Calculated properties

La2ScInO6 [C2/m] by DFT (r2SCAN) => unit cell volume 274.2 Å³, number of atoms in the cell 20
rock salt NbC [Fm-3m] by r2SCAN+rVV10 => unit cell volume 89.60 Å³, number of formula units Z 4
rock-salt SnTe [Fm-3m] by WC => unit cell volume (8 atoms) 249.0 Å³
CsCl-type ThBi by r2SCAN+rVV10 => unit cell volume 60.82 Å³, number of atoms in the cell 2
tetragonal MnRh<sub>5</sub>Au<sub>2</sub> [I4/mmm] by MACE-MPA-0 (machine-learned potential) (remark: not the ground state) => unit cell volume 239.5 Å³, number of formula units Z 2
orthorhombic HfMoSi [Pnma] by PET-OMat-S (machine-learned potential) => unit cell volume (Z = 4) 199.4 Å³
monoclinic SnSiGe<sub>2</sub> [Cm] by GFN1-xTB (tight binding) => unit cell volume (8 atoms) 202.8 Å³, volume per atom 25.35 Å³
cubic CaZn [Pm-3m] by SevenNet-l3i5 (machine-learned potential) => unit cell volume (2 atoms) 50.18 Å³
orthorhombic TiW<sub>2</sub>NbC<sub>4</sub> [Pmm2] by MACE-MPA-0 (machine-learned potential) => unit cell volume (Z = 1) 84.40 Å³
SrY2ZnO5 [P4/ncc] by r2SCAN+rVV10 => unit cell volume 465.1 Å³, number of atoms in the cell 36
monoclinic KLi<sub>2</sub>WO<sub>3</sub>F<sub>3</sub> [P2<sub>1</sub>/m] by r2SCAN+rVV10 => unit cell volume 261.4 Å³, number of formula units Z 2
Ru2IrZn6Pd3 [Cmmm] by DFT (r2SCAN) => unit cell volume 327.4 Å³, number of atoms in the cell 24